Q: What does DFT (PBE) give for ZnIn2PbO6 in #187?
A: The unit cell volume is 137.3 Å³ and the number of atoms in the cell is 10.

Task: estimate the BLYP+U result for NaHgF3 in R3c.
Answer: conventional cell volume (hexagonal axes) 486.6 Å³ and number of atoms in the cell 30

Task: estimate the r2SCAN meta-GGA result for defect chalcopyrite ZnIn2Se4.
Answer: unit-cell volume 384.5 Å³ and number of atoms in the cell 14

Q: What does LAK give for V in #229?
A: The conventional cell volume (2 atoms) is 29.10 Å³.

Q: What does DFT (PBEsol) give for Ba2ZrTiO6 in #99?
A: The cell volume is 137.0 Å³ and the number of atoms in the cell is 10.

Task: estimate the r2SCAN meta-GGA result for HfNb2WN4 in #25.
Answer: cell volume 85.73 Å³ and number of formula units Z 1

Q: What does MACE-MPA-0+D3(BJ) (machine-learned potential) give for In6Te2Se3S in Cm?
A: The unit cell volume (24 atoms) is 754.3 Å³.

Task: estimate the HSE06 hybrid DFT result for BaSnSSe in #25.
Answer: unit cell volume 127.4 Å³, number of atoms in the cell 4 and volume per atom 31.86 Å³

Q: What does SevenNet-l3i5 (machine-learned potential) give for LaAuPb in #186?
A: The cell volume (6 atoms) is 166.8 Å³.

Task: estimate the DFT (PBE) result for Y2InGaSe6 in #164.
Answer: unit cell volume 298.2 Å³ and number of formula units Z 1

Task: estimate the r2SCAN+rVV10 result for Y3IrNi2Al3 in #189.
Answer: cell volume (Z = 1) 165.8 Å³ and volume per atom 18.43 Å³

Task: estimate the r2SCAN meta-GGA result for Zr2Nb5In in P4/mmm.
Answer: cell volume V 157.7 Å³ and number of atoms in the cell 8

Q: What does r2SCAN+rVV10+SOC give for SrIn6Zn4 in #187?
A: The conventional cell volume (11 atoms) is 246.4 Å³.

Q: What does r2SCAN+D3(BJ)-ATM give for Ca2VI6 in #162?
A: The unit-cell volume (9 atoms) is 343.6 Å³.

Task: estimate the r2SCAN meta-GGA result for ZnMoO4 in #12.
Answer: unit-cell volume 643.2 Å³ and number of atoms in the cell 48

Q: What does r2SCAN meta-GGA give for Ba2IrCd in #194?
A: The volume of the conventional unit cell is 325.0 Å³, the number of formula units Z is 2 and the volume per atom is 40.63 Å³.

Task: estimate the HSE06 hybrid DFT result for AgInSe2 in #166.
Answer: volume of the unit cell (hexagonal axes) 272.3 Å³, number of atoms in the cell 12 and volume per atom 22.69 Å³

Q: What does MACE-MPA-0 (machine-learned potential) give for HfNbCS in P3m1?
A: The unit-cell volume (Z = 4) is 229.2 Å³.

Task: estimate the mBEEF result for ScRhZn4 in #216.
Answer: cell volume V (24 atoms) 343.1 Å³ and volume per atom 14.30 Å³

Q: What does r2SCAN meta-GGA give for Ca2GaON in #129?
A: The cell volume V (10 atoms) is 149.8 Å³.

Task: estimate the r2SCAN meta-GGA result for SnGeO4 in #119.
Answer: cell volume V 144.6 Å³ and number of formula units Z 2

Q: What does PBEsol+D3(BJ) give for CsRbZnTe in #216?
A: The cell volume V (Z = 4) is 589.8 Å³.

Task: estimate the DFT (PBEsol) result for Ag2CoSn in #6.
Answer: unit cell volume (8 atoms) 131.1 Å³ and volume per atom 16.39 Å³

Task: estimate the DFT (PBEsol) result for In2Ga2N3As in #156.
Answer: unit cell volume 128.0 Å³, number of formula units Z 1 and volume per atom 15.99 Å³

Q: What does PET-MAD-S 1.6 (machine-learned potential) give for K3W4O12 in Im-3m?
A: The unit cell volume is 473.0 Å³ and the number of formula units Z is 2.

Task: estimate the PBE0 result for Li4Sr3Si2N6 in #12.
Answer: conventional cell volume (Z = 2) 363.3 Å³

Task: estimate the r2SCAN+rVV10 result for ScTiP2 in R-3m.
Answer: unit cell volume (hexagonal axes, 12 atoms) 202.0 Å³

Task: estimate the r2SCAN meta-GGA result for AgRhS2 in R-3m.
Answer: volume of the unit cell (hexagonal axes) 231.5 Å³ and number of formula units Z 3

Task: estimate the Stillinger-Weber (force field) result for Hg3Zn3Te2SSe3 in #157.
Answer: volume of the unit cell (12 atoms) 317.4 Å³ and volume per atom 26.45 Å³

Task: estimate the DFT (PBEsol) result for RbMgF3 in #221.
Answer: volume of the unit cell (Z = 1) 66.95 Å³

Q: What does r2SCAN meta-GGA give for La2NiAl7Ge4 in #113?
A: The unit cell volume (28 atoms) is 548.2 Å³.

Q: What does DFT (PBE) give for CoAg3 in P-6m2?
A: The unit cell volume is 64.87 Å³ and the number of formula units Z is 1.